Calculated properties

At the DFT (PBE) level, rhombohedral TlBiTe₂ in R-3m shows a cell volume (hexagonal axes, 12 atoms) of 435.6 Å³.